## cubic ZnNaCs2F6 [Fm-3m, no. 225]
HSE06 results
lowest optical phonon frequency at Γ (imaginary shown as negative): -410.0 cm⁻¹

## hexagonal AlZn2La3Mg3 [P-62m, no. 189]
HSEsol results
lowest optical phonon frequency at Γ (imaginary shown as negative): 71.31 cm⁻¹